r²SCAN gives the S–Si exchange defect in HP3-S<sub>2</sub>Si (charge: 0) an energy required to interchange two atoms on nearby lattice sites of 6.51 eV.
r²SCAN gives the Ru–Ti exchange defect in CsCl-type RuTi (charge: 0) an energy required to interchange two atoms on nearby lattice sites of 3.73 eV.
r²SCAN gives the Ag–Sr exchange defect in hexagonal Ag<sub>5</sub>Sr (space group P6/mmm) (charge: 0) an energy required to interchange two atoms on nearby lattice sites of 2.21 eV.
r²SCAN predicts that the B–Mn exchange defect in orthorhombic B<sub>4</sub>Mn (space group Pnnm) (charge: 0) (remark: ends as another defect, in which an exchanged atom lies far from the site that it was given) has an energy required to interchange two atoms on nearby lattice sites of 5.06 eV.